DFT-r2SCAN run on Hf4FeIr3 (I4/mmm) finished: energy above hull = 46 meV/atom, cohesive energy = 7.25 eV/atom, states at Fermi level = 0.52 per eV per atom, unenhanced Sommerfeld coefficient = 9.76 mJ/(mol K²), density = 16.35 g/cm³, formation energy with spin-orbit coupling = -0.820 eV/atom
DFT-r2SCAN run on MgZrIr2 (Fm-3m) finished: energy above hull = 0.0 meV/atom, cohesive energy = 6.25 eV/atom, states at Fermi level = 0.08 per eV per atom, unenhanced Sommerfeld coefficient = 0.76 mJ/(mol K²), density = 12.76 g/cm³, formation energy with spin-orbit coupling = -0.819 eV/atom
PET-MAD, harmonic, at constant volume, on a structure that the potential relaxed and DFT didn't run on LaAlSiS5 (P21/c) finished: harmonic heat capacity at 298 K by a learned potential = 172.8 J/(mol K)
r2SCAN+rVV10 run on RbLiCl2 (Cmcm) finished: isochoric heat capacity (50 K) = 38.8 J/(mol K), isochoric heat capacity (100 K) = 65.2 J/(mol K), isochoric heat capacity (200 K) = 85.6 J/(mol K), isochoric heat capacity (298 K) = 92.4 J/(mol K), isochoric heat capacity (600 K) = 98.0 J/(mol K), isochoric heat capacity (1000 K) = 99.2 J/(mol K)
DFT-r2SCAN run on Co4Ga (P-1) finished: energy above hull = 52 meV/atom, cohesive energy = 4.37 eV/atom, states at Fermi level = 0.69 per eV per atom, unenhanced Sommerfeld coefficient = 8.20 mJ/(mol K²), density = 8.90 g/cm³
DFT-r2SCAN run on ZrNbNi6 (P-6m2) finished: energy above hull = 13 meV/atom, cohesive energy = 5.35 eV/atom, states at Fermi level = 0.54 per eV per atom, unenhanced Sommerfeld coefficient = 10.24 mJ/(mol K²), density = 8.98 g/cm³
r2SCAN+U run on Bi2FeTiO6 (P1) finished: isochoric heat capacity (50 K) = 45 J/(mol K), isochoric heat capacity (100 K) = 97 J/(mol K), isochoric heat capacity (200 K) = 170 J/(mol K), isochoric heat capacity (298 K) = 205 J/(mol K), isochoric heat capacity (600 K) = 236 J/(mol K), isochoric heat capacity (1000 K) = 244 J/(mol K)
PET-MAD, harmonic, at constant volume, on a structure that the potential relaxed and DFT didn't run on Sc3Ge2 (Cmme) finished: harmonic heat capacity at 298 K by a learned potential = 116.5 J/(mol K)
PBEsol+DMFT run on NbAuAl2 (P4/mmm) finished: electronic heat capacity coefficient γ = 3.600 mJ/(mol K²)
DFT-r2SCAN run on CaAlGeF (P4/nmm) finished: isochoric heat capacity (50 K) = 18.4 J/(mol K), isochoric heat capacity (100 K) = 50.4 J/(mol K), isochoric heat capacity (200 K) = 81.2 J/(mol K), isochoric heat capacity (298 K) = 90.4 J/(mol K), isochoric heat capacity (600 K) = 97.2 J/(mol K), isochoric heat capacity (1000 K) = 98.8 J/(mol K)
DFT-r2SCAN run on SrLaY2Co (P4/mmm) finished: energy above hull = 91 meV/atom, cohesive energy = 3.70 eV/atom, states at Fermi level = 0.81 per eV per atom, unenhanced Sommerfeld coefficient = 9.55 mJ/(mol K²), density = 4.61 g/cm³
DFT-r2SCAN run on Sc2ZnGa2 (P4/mbm) finished: energy above hull = 44 meV/atom, cohesive energy = 3.64 eV/atom, states at Fermi level = 0.43 per eV per atom, unenhanced Sommerfeld coefficient = 5.05 mJ/(mol K²), density = 5.35 g/cm³
DFT-r2SCAN run on Mn2NbGa (P4/mmm) finished: energy above hull = 111 meV/atom, cohesive energy = 4.07 eV/atom, states at Fermi level = 0.61 per eV per atom, unenhanced Sommerfeld coefficient = 5.80 mJ/(mol K²), density = 7.63 g/cm³
PBEsol+DMFT run on Cu3AgO4 (Fmmm) finished: electronic heat capacity coefficient γ = 82.24 mJ/(mol K²)
r2SCAN+rVV10 run on CaBi3 (Cmcm) finished: energy above hull = 50 meV/atom, cohesive energy = 2.89 eV/atom, states at Fermi level = 0.56 per eV per atom, unenhanced Sommerfeld coefficient = 5.24 mJ/(mol K²), density = 8.82 g/cm³, formation energy with spin-orbit coupling = -0.427 eV/atom
r2SCAN+rVV10 run on ReCl5 (P21/c) finished: energy above hull = 0.0 meV/atom, cohesive energy = 3.28 eV/atom, states at Fermi level = 0.49 per eV per atom, unenhanced Sommerfeld coefficient = 1.38 ×10⁻⁴ k_B/K per atom, density = 4.13 g/cm³, formation energy with spin-orbit coupling = -0.852 eV/atom; vs measured: density = 3.9 g/cm³ (monoclinic), formation enthalpy = -89 kcal/mol (single crystal, 298 K)
r2SCAN+rVV10 run on SrMg2Sb2 (P-3m1) finished: isochoric heat capacity (50 K) = 45.0 J/(mol K), isochoric heat capacity (100 K) = 85.5 J/(mol K), isochoric heat capacity (200 K) = 111.5 J/(mol K), isochoric heat capacity (298 K) = 118.5 J/(mol K), isochoric heat capacity (600 K) = 123.0 J/(mol K), isochoric heat capacity (1000 K) = 124.0 J/(mol K)
DFT-r2SCAN run on NaCuSe (P4/nmm) finished: vibrational entropy (50 K) = 20.1 J/(mol K), vibrational entropy (100 K) = 50.7 J/(mol K), vibrational entropy (200 K) = 95.1 J/(mol K), vibrational entropy (298 K) = 123.3 J/(mol K), vibrational entropy (600 K) = 174.9 J/(mol K), vibrational entropy (1000 K) = 212.7 J/(mol K)
DFT-r2SCAN run on ZrCo2RuB (P4/mmm) finished: energy above hull = 116 meV/atom, cohesive energy = 5.90 eV/atom, states at Fermi level = 0.38 per eV per atom, unenhanced Sommerfeld coefficient = 4.50 mJ/(mol K²), density = 8.62 g/cm³
r2SCAN+U run on InCr2F6 (C2) finished: vibrational entropy (50 K) = 39.6 J/(mol K), vibrational entropy (100 K) = 94.5 J/(mol K), vibrational entropy (200 K) = 188.1 J/(mol K), vibrational entropy (298 K) = 259.2 J/(mol K), vibrational entropy (600 K) = 403.2 J/(mol K), vibrational entropy (1000 K) = 514.8 J/(mol K)
DFT-r2SCAN run on Cu12Al3Si (P4/mmm) finished: energy above hull = 16 meV/atom, cohesive energy = 4.04 eV/atom, states at Fermi level = 0.28 per eV per atom, unenhanced Sommerfeld coefficient = 10.6 mJ/(mol K²), density = 7.57 g/cm³
DFT-r2SCAN run on Y2Pt4InGa3 (P-4m2) finished: energy above hull = 54 meV/atom, cohesive energy = 5.18 eV/atom, states at Fermi level = 0.49 per eV per atom, unenhanced Sommerfeld coefficient = 11.4 mJ/(mol K²), density = 11.23 g/cm³, formation energy with spin-orbit coupling = -0.980 eV/atom
PET-OMAD-S (machine-learned potential) run on B1 InN finished: mean linear thermal expansion coefficient at 300 K = 12.80 10⁻⁶/K, mean Grüneisen parameter at 300 K = 2.350, heat capacity at constant pressure at 300 K = 43.72 J/(mol K), entropy at 298.15 K = 48.22 J/(mol K); vs measured: InN (hexagonal, P63mc): standard entropy = 43.5 J/(mol K) (298 K); InN (wurtzite, P63mc): linear thermal expansion coefficient = 3.8 10⁻⁶/K (298 K), heat capacity = 41.22 J/(mol K)
PBEsol+DMFT run on (110) VRhNiZn surface (P4mm), 3.8-Å-thick slab finished: electronic heat capacity coefficient γ = 18.852 mJ/(mol K²)
PBEsol+DMFT run on Zr3RuPt2 (P4/mmm) finished: electronic heat capacity coefficient γ = 11.610 mJ/(mol K²)
PBEsol+DMFT run on Pd2SnSb (Amm2) finished: electronic heat capacity coefficient γ = 3.416 mJ/(mol K²)
PBEsol+DMFT run on Sc2Ni2Zn (Immm), -2.25% biaxial strain in the (010) plane, other dimensions held finished: electronic heat capacity coefficient γ = 7.975 mJ/(mol K²)
DFT-r2SCAN run on MgRhIr2 (Imm2) finished: energy above hull = 0.0 meV/atom, cohesive energy = 5.64 eV/atom, states at Fermi level = 0.47 per eV per atom, unenhanced Sommerfeld coefficient = 4.40 mJ/(mol K²), density = 14.87 g/cm³, formation energy with spin-orbit coupling = -0.288 eV/atom
DFT-r2SCAN run on BaLaCu2As2 (P-3m1) finished: energy above hull = 82 meV/atom, cohesive energy = 4.23 eV/atom, states at Fermi level = 0.55 per eV per atom, unenhanced Sommerfeld coefficient = 7.74 mJ/(mol K²), density = 6.59 g/cm³
PET-OMAD-S (machine-learned potential) run on Cd2SnS3 (P-3m1) finished: entropy at 298.15 K = 239.64 J/(mol K)
DFT-r2SCAN run on La6Rh3Te (P21/m) finished: energy above hull = 18 meV/atom, cohesive energy = 5.10 eV/atom, states at Fermi level = 0.68 per eV per atom, unenhanced Sommerfeld coefficient = 15.9 mJ/(mol K²), density = 6.87 g/cm³, formation energy with spin-orbit coupling = -0.881 eV/atom
PBEsol+DMFT run on TaNiGa (P-6m2) finished: electronic heat capacity coefficient γ = 7.086 mJ/(mol K²)